Calculated properties

Within DFT-r2SCAN, RbGa(SeO3)(SeO4) in R-3m is found to have a nearest neighbours (Se–O) of 1.61 Å, a nearest neighbours (Ga–O) of 1.91 Å and a nearest neighbours (Rb–O) of 3.13 Å. Within DFT-PBEsol, the (001) surface of La₃Pd₄Zn₄ in Immm, orthorhombic is found to have a surface energy of 1.15 J/m². yellow thallium monoiodide was studied in r2SCAN+rVV10, where its vibrational free energy (50 K) equals 5 meV/atom, its vibrational free energy (100 K) equals -10 meV/atom, its vibrational free energy (200 K) equals -56 meV/atom, its vibrational free energy (298 K) equals -115 meV/atom, its vibrational free energy (600 K) equals -340 meV/atom and its vibrational free energy (1000 K) equals -699 meV/atom. Mg_Cu in CuZn₂AlTe₄ in I4̄2m, tetragonal (in the growth that favours it most) was studied in r2SCAN+rVV10 with HSE06 band edges, where its formation energy with Fermi level at valence band top (charge +1) equals -0.26 eV and its formation energy with Fermi level at valence band top (charge -1) equals 3.87 eV. Within DFT-r2SCAN, TaPd4Cu3 in I4/mmm is found to have a field gradient Vzz (Ta) of -8.36 ×10²¹ V/m², a field gradient's asymmetry (Ta) of 0.00, a quadrupole coupling size (Ta) of 640 MHz, a highest NQR line (Ta) of 137 MHz, a field gradient Vzz (Pd) of -5.60 ×10²¹ V/m² and a field gradient's asymmetry (Pd) of 0.67. YMn₄Se₈ in R3̄m, rhombohedral was studied in r2SCAN with spin–orbit coupling, where its magnetic anisotropy constant equals -0.32 MJ/m³, its magnetic anisotropy energy equals -0.16 meV per magnetic atom and its spin magnetisation equals 0.55 T. Hf₆C in P3̄1m, trigonal was studied in DFT-r2SCAN, where its density of states within about 0.2 eV of the Fermi level equals 0.580 states/eV per atom. Within DFT-r2SCAN, Na₃Lu₄YAg₂O₁₀ in R3̄m, rhombohedral is found to have an energy of formation of -2.81 eV per atom. Within r2SCAN+U, AgPu(SO4)2 in C2/m is found to have an energy above hull of 13 meV/atom and a density of 5.25 g/cm³. Within HSE06 with spin–orbit coupling, the InₓAl₁₋ₓN (x = 0.125)–GaN heterointerface grown on AlN(0001) is found to have an electron barrier from the first layer into the second of -0.580 eV, a calculated first layer's gap of 4.46 eV and a calculated second layer's gap of 3.32 eV. Sc5BSe4 in I4/m was studied in DFT-r2SCAN, where its resistivity times mean free path along worst axis equals 22.0 ×10⁻¹⁶ Ω m². Within DFT-r2SCAN, Sc5Te in Cm is found to have a mean Bader charge (Te) of -1.68 e. Sn₄SeS₅Te₂ in P1, triclinic (on the lattice of Pt4SeS5Te2) was studied in r2SCAN+D3(BJ), where its density of states within about 0.4 eV of the Fermi level equals 0.171 states/eV per atom. Positive charge carriers (holes) in Ba₂TiSe₃S in Immm, orthorhombic was studied in r2SCAN with spin–orbit coupling (remark: The undoped crystal's own electrons and holes change the coefficient by 10 μV/K or more up to 10²⁰ per cm³ at 300 K, up to 10²⁰ at 600 K and up to 10²¹ at 900 K, and the second set's often at heavier doping and lower temperature too. Those values, of which some even have their sign reversed, hang on the gap, and on giving electrons and holes the same relaxation time. r2SCAN usually makes a gap too narrow. HSE06 gives these bands a gap of 0.36 eV), where its Seebeck coefficient at 900 K (doping 1e+18 per cm³) equals -19 μV/K, its Seebeck coefficient at 900 K (doping 1e+19 per cm³) equals -15 μV/K, its Seebeck coefficient at 900 K (doping 1e+20 per cm³) equals 35 μV/K and its Seebeck coefficient at 900 K (doping 1e+21 per cm³) equals 132 μV/K. Sr3Pd8Ag in R3m was studied in DFT-r2SCAN, where its resistivity times mean free path along worst axis equals 23.0 ×10⁻¹⁶ Ω m². Within DFT-r2SCAN, Fe₂NiRh in Cmmm, orthorhombic is found to have a field gradient Vzz (Fe) of -2.54 ×10²¹ V/m², a field gradient's asymmetry (Fe) of 0.67, a field gradient Vzz (Ni) of 4.46 ×10²¹ V/m², a field gradient's asymmetry (Ni) of 0.71, a quadrupole coupling size (Ni) of 17.5 MHz and a highest NQR line (Ni) of 9.45 MHz. Ni2Pt2Cu in Immm was studied in DFT-r2SCAN, where its sizes of spin moments (with spin-orbit coupling, Ni) equals 0.88 μB, its sizes of spin moments (with spin-orbit coupling, Pt) equals 0.27 μB and its net spin moment (with spin-orbit coupling) equals 2.16 μB per formula unit. UOBr3 in P42/mnm (at 300 K) was studied in r2SCAN+rVV10, where its median free path (heat carriers) equals 10 nm, its median speed (heat carriers) equals 4.3 km/s and its median lifetime (heat carriers) equals 1.9 ps. Within DFT-r2SCAN, La₃Pd₄Zn₂ in C2/m, monoclinic is found to have a states at the Fermi level per eV per atom of its element (La 5d) of 0.94, a states at the Fermi level per eV per atom of its element (La 4f) of 0.089, a states at the Fermi level per eV per atom of its element (Pd 4d) of 0.14 and a states at the Fermi level per eV per atom of its element (Zn 3d) of 0.009. Within DFT-r2SCAN, Mn3Pt12Al in P4/mmm is found to have a magnetisation of 0.68 T and a spin polarisation at Fermi level of 20 %. Co₂RhPd in P4/mmm, tetragonal was studied in DFT-r2SCAN, where its permittivity at 633 nm (ε1) equals -12 and its permittivity at 633 nm (ε2) equals 26. Within DFT-r2SCAN, V_N⁰ in Ti₃C₂N in Immm, orthorhombic (N-rich) is found to have a defect formation energy of 2.87 eV. The (001) surface of Sc₆Se₂S₃ in C2/m, monoclinic (outermost layer a half-occupied layer of Se, subsurface 3 Sc) was studied in DFT-r2SCAN, where its surface energy equals 1.10 J/m². Within MACE-MPA-0 (machine-learned potential), CrPd₉Au₂ in I4/mmm, tetragonal (I4/mmm order with 67% unlike pairs) is found to have an energy of formation of -0.05 eV per atom. Within r2SCAN+rVV10, Sb₁₅Se₁₀Te₇₅ glass (remark: a learned potential made the glass) is found to have a density of 5.758 g/cm³, a Young's modulus of 20.250 GPa, a mean coordination of 2.450, a mean bond length of 2.844 Å and a formation energy of 0.053 eV/atom. C3H6S in P21/c (at 1.5 GPa) was studied in HSE06+D3(BJ), where its mean electron mass equals 2.80 electron masses. Within r2SCAN+rVV10, from the optical spectrum, TiTa₂Mo in Immm, orthorhombic is found to have a plasma energy of the free electrons of 5.97 eV. PbHfO₄ in P2/c, monoclinic was studied in DFT-r2SCAN, where its volume equals 13.0 Å³ per atom. Within r2SCAN with HSE06 band edges, Ni_Hg in HgBeSe₂ in Pna2₁, orthorhombic (in the growth that favours it most) (remark: further charges may be stable) is found to have a formation energy with Fermi level in mid gap of 0.61 eV. LaNiO₆I in P312, trigonal was studied in HSE12s, where its calculated band gap equals 4.73 eV. Within DFT-r2SCAN, the 193Ir Mössbauer spectrum of CaIr2Ga5 in Immm is found to have an isomer shift against Ir metal (Ir) of 0.58 mm/s. Within HSE06+D3(BJ), Pt₂ZrS₃Se₃ in P3m1, trigonal (at 2 GPa) is found to have a density of states within about 0.2 eV of the Fermi level of 0.086 states/eV per atom.